First-principles data

Q: What does r²SCAN+rVV10 give for AlBeO$_{6}$Re (P$\bar{4}$2$_{1}$m)?
A: The volume of the conventional unit cell (18 atoms) is 203.6 Å³.

Q: What does LDA give for AsB$_{4}$N$_{3}$ (Pmm2)?
A: The volume of the conventional unit cell (8 atoms) is 85.15 Å³ and the volume per atom is 10.64 Å³.

Task: estimate the LDA result for ordered SnS$_{0.75}$Se$_{1.25}$ (Cm).
Answer: volume of the conventional unit cell (24 atoms) 561.1 Å³

Q: What does r²SCAN+SOC give for Al$_{2}$In$_{3}$P$_{2}$Sb$_{3}$ (R3m)?
A: The volume of the conventional unit cell (hexagonal axes) is 866.2 Å³, the number of formula units Z is 3 and the volume per atom is 28.87 Å³.

Q: What does r2SCAN give for La$_{3}$Mn$_{4}$Sn$_{4}$ (Immm)?
A: The volume of the conventional unit cell (Z = 2) is 546.0 Å³.

Task: estimate the r2SCAN result for CaSe (P6$_{3}$/mmc).
Answer: volume of the conventional unit cell 106.1 Å³, number of formula units Z 2 and volume per atom 26.52 Å³

Task: estimate the EAM (force field) result for Fe$_{4}$NiPt$_{3}$ (I4/mmm).
Answer: volume of the conventional unit cell 196.6 Å³, number of formula units Z 2 and volume per atom 12.29 Å³

Task: estimate the r²SCAN+rVV10 result for NaOH·3H$_{2}$O (Cmc2$_{1}$).
Answer: volume of the conventional unit cell (48 atoms) 355.2 Å³ and volume per atom 7.400 Å³